RbNaGa2H8 (#148) / r2SCAN shifted to the HSE06 gap / long-wavelength limit of the optical refractive index n_∞ 1.63 / high-frequency dielectric constant ε_∞ 2.65 / RI at 589 nm 1.66 / zero-frequency electronic birefringence Δn(0) 0.007 / birefringence Δn at 589 nm 0.008 / Abbe value 31
NbV7Ru4 (Cm) / MACE-MPA-0 (machine-learned potential) / V/N 13.9 Å^3/atom
TbIrSi3 (I4mm), electrons / HSE06 / thermoelectric power at 900 K and a carrier density of 1e+18 cm⁻³ 5 uV/K / thermoelectric power at 900 K and a carrier density of 1e+19 cm⁻³ 5 uV/K / thermoelectric power at 900 K and a carrier density of 1e+20 cm⁻³ 5 uV/K / thermoelectric power at 900 K and a carrier density of 1e+21 cm⁻³ 5 uV/K
8H-SiC (P63mc), electrons / r2SCAN with spin–orbit coupling / thermoelectric power at 600 K and a carrier density of 1e+18 cm⁻³ -579 uV/K / thermoelectric power at 600 K and a carrier density of 1e+19 cm⁻³ -382 uV/K / thermoelectric power at 600 K and a carrier density of 1e+20 cm⁻³ -197 uV/K / thermoelectric power at 600 K and a carrier density of 1e+21 cm⁻³ -59 uV/K
Cu4SiP (#166) / optB88-vdW / ΔE_f 0.02 eV per atom
Ba3Mn2IrO9 (#166) / r²SCAN / magnitude of m_s(Mn) with SOC 2.46 Bohr magnetons
Ti2TaRh (#123) / rev-vdW-DF2 / electronic density of states near the Fermi level (within about 0.2 eV) 0.961 states/eV per atom / ⟨v_F⟩ 3.387 10⁵ m/s
LaNi2(110) [Fd-3m]/AlAs(110) [F-43m] junction / r2SCAN+rVV10 (remark: this method failed a lab check: work of separation) / interfacial work of separation 1.93 J m⁻²
Y2Ga2Al (Immm) / r²SCAN / electric field gradient (EFG) V_zz at aluminum nuclei 0.70 ×10²¹ V/m² / η_Q(Al) 0.86 / Al NQCC (absolute value) 2.47 MHz / highest Al NQR frequency 0.667 MHz
NiFe2O4 (#24) / r2SCAN+U / energy of the lowest non-ferromagnetic order relative to the ferromagnetic state -185 meV per magnetic atom
SbB3N4 (#38) / PET-OMat-S (machine-learned potential) / ΔE_f -0.35 eV per atom
Cu2HgSiS4 (Pmn21) / r2SCAN+rVV10 / ΔE_f -0.50 eV per atom
GaN(110) [F-43m]/MgF2(100) [P4_2/mnm] junction / r2SCAN+rVV10 / interfacial work of separation 2.39 J m⁻² / minimum distance across the interface d_min 1.94 Å / interfacial dipole -0.88 eV
LiTlUBr6 (P-31c) / r2SCAN+U / convex hull distance ΔE_hull 16 meV/atom / crystallographic density D_x 4.80 g/cm3
KNdS2 (#166), substitutional N on the S site / r2SCAN+rVV10 with HSE06 band edges (remark: further charges may be stable) / unpaired-electron count n_unp at a net charge of +2 1 / unpaired-electron count n_unp at a net charge of 0 1 / unpaired-electron count n_unp at a net charge of -1 0.00
Bi6SnSe10 (#166) / r2SCAN+rVV10 / centroid of the Bi-projected phonon DOS 73 cm^-1 / centroid of the Sn-projected phonon DOS 80 cm^-1 / centroid of the Se-projected phonon DOS 120 cm^-1
Ba(OH)I(101) surface (#62), I-terminated, with H beneath, from the bulk band edges / r2SCAN+rVV10 / surface ionization potential (IP) 6.17 eV
MgHgBr2 (#166) / r2SCAN+rVV10 / electric field gradient (EFG) V_zz at magnesium nuclei 0.035 ×10²¹ V/m² / η_Q(Mg) 0.00 / Mg NQCC (absolute value) 0.167 MHz / highest Mg NQR frequency 0.050 MHz / electric field gradient (EFG) V_zz at bromine nuclei -0.72 ×10²¹ V/m² / η_Q(Br) 0.00
Ba5Bi4 (#64) / r2SCAN+rVV10 / nearest-neighbour Bi–Bi distance 3.07 Å / NN Ba–Bi separation 3.54 Å
Rb2Hg2PdBr4Cl4 (#12) / r2SCAN+rVV10 / NN Pd–Cl separation 2.32 Å / NN Hg–Br separation 2.47 Å / NN Rb–Cl separation 3.34 Å
V6MoRh (#65) / r²SCAN / calculated band gap 0.00 eV
Lu7GaTa8O32 (#5) / r2SCANh / ΔE_f -3.43 eV per atom
P43212 SiO2(001) on Fdd2 Ag2O3(010) / r2SCAN+rVV10 / minimum distance across the interface d_min 1.64 Å
Y3PdZn3Si2 (P-62m) / r²SCAN / T_c (μ* = 0.10) 0.97 K / T_c (μ* = 0.16) 0.18 K